With r2SCAN+rVV10, we obtain for a film of CoGa (111) (Pm-3m) on copper (111) (Fm-3m), fit 2 a work of separation of 3.30 J/m², a shortest distance across of 2.41 Å and a contact potential of -0.394 eV.

Calculations on MgSr$_{4}$Ba$_{5}$ (P4/mmm) with MACE-MPA-0 (machine-learned potential) yield an energy of formation of 0.00 eV/atom.

Calculations on Al$_{2}$Zn$_{15}$Ca$_{2}$ (R-3m) with r2SCAN meta-GGA yield an electrons per atom (filled shells, Zn 3d) of 10, a band centre from the Fermi level (filled shells, Zn 3d) of -7.83 eV, an electrons per atom (filled shells, Al 3p) of 3.4 and a band centre from the Fermi level (filled shells, Al 3p) of -3.79 eV.

Calculations on Mg6PtGa2 (P-62m) with r2SCAN meta-GGA yield an energy of formation of -0.36 eV/atom.

With r2SCAN meta-GGA, we obtain for W$_{3}$Nb$_{13}$ (Amm2) a states at the Fermi level per eV per atom of its element (Nb 4d) of 1.06 and a states at the Fermi level per eV per atom of its element (W 5d) of 0.83.

With r2SCAN meta-GGA, we obtain for K$_{2}$CeP$_{2}$O$_{8}$ (P2$_{1}$/c) an energy above hull of 0.0 meV/atom, a cohesive energy of 5.52 eV/atom and a density of 3.82 g/cm³.

Calculations on the (120) face of WGd$_{2}$O$_{6}$ (P2$_{1}$2$_{1}$2$_{1}$) (terminated by a half-occupied layer of O over a half-occupied layer of O and O) with r2SCAN meta-GGA yield a filled surface states above valence top of 0.73 eV and a tensile surface stress averaged over directions of 1.4 N/m.

Calculations on Bi$_{2}$RuZr$_{3}$Sc$_{3}$ (P-62m) with r2SCAN meta-GGA yield a states at Fermi level with spin-orbit coupling of 0.85 per eV per atom.

With r2SCAN meta-GGA, we obtain for Ba2Mg6Al3 (P-62m) a mean Bader charge (Ba) of 1.17 e, a mean Bader charge (Mg) of 0.92 e and a mean Bader charge (Al) of -2.61 e.

With DFT (PBEsol), we obtain for SnCu$_{2}$SiS$_{4}$ (I-42m) a calculated band gap of 0.41 eV.

With HSE06 + spin-orbit coupling, we obtain for In0.3125Ga0.6875As0.4375P0.5625/In0.3125Al0.6875As0.375P0.625 on GaAs(001) an electron barrier from the first layer into the second of 0.092 eV, a hole barrier from the first layer into the second of 0.393 eV, a calculated first layer's gap of 1.542 eV and a calculated second layer's gap of 2.026 eV.

With r2SCAN meta-GGA, we obtain for the (211) face of perovskite-type Rh$_{3}$YB a work function of 4.01 eV.